Computed values

Crystal	Symmetry	Theory	Result
BLu2N	Cmcm	GGA-PBE	cell volume 230.6 Å³; number of formula units Z 4; volume per atom 14.41 Å³
Ce2C3	I-43d	r2SCAN meta-GGA	cell volume (40 atoms) 593.2 Å³; volume per atom 14.83 Å³
MoO6SiSr	C2/m	r2SCAN meta-GGA	cell volume (36 atoms) 494.3 Å³; volume per atom 13.73 Å³
Cr3P	Pm-3n	r2SCAN meta-GGA	cell volume 86.64 Å³; number of atoms in the cell 8
CoNi3GeSi3	R3	GGA-PBEsol	cell volume (hexagonal axes, 24 atoms) 270.7 Å³
As2BaCd2O8	R-3	r2SCAN meta-GGA	cell volume (hexagonal axes, Z = 3) 547.6 Å³
ordered GeTe0.25Se0.75	P3m1	r2SCAN+rVV10	cell volume (8 atoms) 199.1 Å³; volume per atom 24.89 Å³
As2La3Se	Immm	r2SCAN meta-GGA	cell volume 351.8 Å³; number of formula units Z 2; volume per atom 29.32 Å³
CsPt2Se2	R-3m	HSEsol	cell volume (hexagonal axes) 858.0 Å³; number of atoms in the cell 30
BiSbTe3	Cm	r2SCAN+D3(BJ)	cell volume 1017 Å³; number of formula units Z 6; volume per atom 33.88 Å³
MoP3TaW	R3	rev-vdW-DF2	cell volume (hexagonal axes, Z = 3) 268.2 Å³
elemental tin	Cmce	GGA-PBEsol	cell volume (16 atoms) 422.4 Å³
AsO5RbSn	Pna21	HSE06 hybrid DFT	cell volume (64 atoms) 1024 Å³; volume per atom 16.00 Å³
Cu2Si2Zr	I4/mmm	r2SCAN meta-GGA	cell volume 142.5 Å³; number of formula units Z 2
zinc-blende cadmium(II) oxide	-	GGA-PBEsol	cell volume 130.6 Å³; number of formula units Z 4
Mo3S2Se4Te2W	Pm	optB88-vdW	cell volume 267.9 Å³; number of formula units Z 1